DFT results

| compound | space group | case | functional | remark | ΔEf [eV] |
|---|---|---|---|---|---|
| SnSr2Ge2 | P4/mbm, #127 | neutral Ge vacancy defect, 30-atom cell, chemical potentials of the pure elements | BEEF-vdW | doubtful: it includes the strain energy of another functional's geometry | 0.64 |